{"formula": "α-GaN", "case": "hole carriers", "xc": "PBEsol on HSE06 bands + spin-orbit coupling", "drift mobility at 300 K (a) [cm²/(V s)]": 67, "drift mobility at 300 K (c) [cm²/(V s)]": 49}